First-principles data

PET-OMat-S+D3(BJ) (machine-learned potential) gives HfPt2SSe5 (space group Cm) a volume of the conventional unit cell (18 atoms) of 384.7 Å³. r2SCAN+rVV10 gives Ca3GeN (space group Pm-3m) a volume of the conventional unit cell of 109.7 Å³ and a number of formula units Z of 1. HSE06 gives Ca4Ti3O10 (space group I4/mmm) a volume of the conventional unit cell (34 atoms) of 400.6 Å³. r²SCAN gives EuMg2OsH8 (space group P-3m1) a volume of the conventional unit cell (Z = 1) of 121.1 Å³ and a volume per atom of 10.09 Å³.